Task: estimate the HSE06 hybrid DFT result for Cr2SiO4 in Fddd.
Answer: net magnetic moment 0.00 μB/atom

Task: estimate the r2SCAN with HSE06 band edges result for an In_Cd center in CdMgO2 in R3m, #160 (in the growth that favours it most).
Answer: formation energy with Fermi level in mid gap -1.10 eV

Q: What does r2SCAN meta-GGA give for Ti2Mg3O7 in Cmc2_1, #36?
A: The bulk modulus is 170 GPa.

Task: estimate the r2SCAN meta-GGA result for PuSr3Na2O6 in C2/m, #12.
Answer: net magnetic moment 0.00 μB/atom

Task: estimate the DFT (PBEsol) result for Fe2La2SiGe3 in P1, #1.
Answer: calculated band gap 0.00 eV

Task: estimate the DFT (PBEsol) result for BaRbSb in F-43m, #216.
Answer: shear modulus (Hill average) 8.32 GPa, Young's modulus (Hill average) 21.88 GPa, elastic constant C11 34.39 GPa, elastic constant C12 12.40 GPa and elastic constant C44 6.90 GPa

Q: What does r2SCAN meta-GGA give for lanthanum tetraphosphate in C222_1, #20?
A: The net magnetic moment is 0.00 μB/atom.

Q: What does r2SCAN meta-GGA give for a C49-TiSi2/Si(110) stack, with interfacial Sb?
A: The interface energy is 1.42 J/m².

Task: estimate the r2SCAN meta-GGA result for Al2Pt2NiFeTi2 in P-4m2, #115.
Answer: field gradient Vzz (Ti) -0.78 ×10²¹ V/m², field gradient's asymmetry (Ti) 0.89, quadrupole coupling size (Ti) 4.69 MHz, highest NQR line (Ti) 0.918 MHz, field gradient Vzz (Fe) 0.09 ×10²¹ V/m² and field gradient's asymmetry (Fe) 0.00

Q: What does r2SCAN+U+rVV10 give for MnGe3Cl8 in P1, #1?
A: The formation energy is -1.03 eV/atom.

Q: What does r2SCAN meta-GGA give for La2H2TeSe in P-3m1, #164?
A: The formation energy is -1.61 eV/atom.

Task: estimate the r2SCAN meta-GGA result for a neutral Pt_Au center (site 2 of 2) in ZnAu2Pt in I-4m2, #119 (32-atom cell).
Answer: density of states within about 0.4 eV of the Fermi level 0.267 states/eV per atom